1. ordered Ge₀.₈Sn₀.₂ [I4̄m2, tetragonal]: PET-MAD-S 1.6 (machine-learned potential) unit-cell volume (20 atoms) 507.7 Å³
2. Ga₃Al₂P₅ [Cm, monoclinic]: GGA-PBE unit cell volume 418.8 Å³, number of formula units Z 2
3. ZrMoN₂ [P6̄, hexagonal]: GGA-PBEsol unit cell volume 136.9 Å³, number of atoms in the cell 12
4. Y₆PtS₅ [C2/m, monoclinic]: r2SCAN meta-GGA cell volume V 524.9 Å³, number of formula units Z 2
5. Ca₃WInAs₅ [Cm, monoclinic]: r2SCAN meta-GGA volume of the unit cell 4013 Å³, number of atoms in the cell 160
6. AlBNP [P3m1, trigonal]: GGA-PBE cell volume (4 atoms) 46.55 Å³, volume per atom 11.64 Å³
7. Cu₂HgSiSe₄ [I4̄2m, tetragonal]: GAM unit cell volume (16 atoms) 397.0 Å³, volume per atom 24.81 Å³
8. Cu₂HgBr₂I₂ [P1, triclinic]: HSE03+SOC cell volume V 222.8 Å³, number of formula units Z 1, volume per atom 31.83 Å³
9. K₂BaSiTe₄ [P4̄2₁c, tetragonal]: r²SCAN+rVV10 volume of the unit cell 576.6 Å³, number of atoms in the cell 16, volume per atom 36.04 Å³
10. SmScO3 [Pnma]: rVV10 conventional cell volume (Z = 4) 261.0 Å³
11. Sr₂Rh₃Sn [R3̄m, rhombohedral]: rev-vdW-DF2 cell volume V (hexagonal axes) 369.2 Å³, number of formula units Z 3
12. AlGeTe [R3̄m, rhombohedral]: r²SCAN+D4 volume of the unit cell (hexagonal axes, Z = 6) 509.2 Å³
13. AgAlS2 [R-3m]: r2SCAN meta-GGA unit-cell volume (hexagonal axes, Z = 3) 235.0 Å³
14. hexagonal close-packed Ta: GGA-PBE volume of the conventional unit cell (2 atoms) 37.40 Å³
15. HfTiAg₃ [P4mm, tetragonal]: GGA-PBEsol volume of the conventional unit cell (10 atoms) 173.4 Å³
16. ZnNbF6 [P312]: r2SCAN meta-GGA unit cell volume (Z = 1) 102.1 Å³